Computed values

Na2SnGeCl6 (R3) / HSE / calculated band gap: 4.36 eV
Ba3ZrV2O9 (C2) / HSE / calculated band gap: 2.54 eV
Y6Al2N (Fm-3m) / LDA / calculated band gap: 0.00 eV
Hf₄Al₂CF (P3̄m1, #164) / HISS+SOC / calculated band gap: 0.00 eV
Cs₂YMg₃F₁₂ (R3̄m, #166) / r²SCAN / calculated band gap: 0.00 eV
Tl₃CeMn₂Se₆ (C2/m, #12) / HSE / calculated band gap: 0.00 eV
Cu₃Ag (Cmmm, #65) / r²SCAN / calculated band gap: 0.00 eV
MgCdSeTe (R3m), +1% biaxial strain in the (10-10) plane / HLE17 / calculated band gap: 1.72 eV
Cu₄OI₂ (Cmme, #67) / r2SCAN+rVV10 / calculated band gap: 0.24 eV
NaLuFeO₃ (Cmcm, #63) / HSE / calculated band gap: 2.40 eV
NaLi2Nb3N6 (C2/m) / HSE / calculated band gap: 1.87 eV
Pt4MgGa5 (Cm), -1% uniaxial strain along [001] / r²SCAN / calculated band gap: 0.00 eV